Calculated properties

crystal; space group; system; method; result
orthorhombic Ba3SeS2; #71; T = 600 K; r²SCAN+rVV10; "intragranular κ_lat along the a axis (grain size 100 nm) 1.8 W/mK; lattice contribution to the thermal conductivity along b within one grain of size 100 nm 1.8 W/mK; c-axis κ_ph within one 100 nm crystallite 1.6 W/mK"
orthorhombic platinum monogermanide; -; -; DFT (r2SCAN); "mean α_L (100 K) 9.2 10⁻⁶/K; mean α_L (200 K) 11.4 10⁻⁶/K; mean α_L (300 K) 11.9 10⁻⁶/K; mean α_L (400 K) 12.1 10⁻⁶/K; mean α_L (500 K) 12.2 10⁻⁶/K; mean α_L (700 K) 12.3 10⁻⁶/K"